## kesterite-type Cu2ZnSnSe4
DFT (r2SCAN) results
complexity factor Nv*K* at an electron doping level of 10²⁰ cm⁻³ and T = 600 K: 1.7
Nv*K* for holes (p = 10²⁰ cm⁻³, T = 600 K): 3.0
ratio of best-axis to polycrystalline power factor (p-type): 1.01